Calculated properties

crystal & symmetry & theory & theoretical band gap [eV] \\
\hline
orthorhombic CaIn$_6$Sn$_5$ & Immm, orthorhombic & HSE06 & 0.00 \\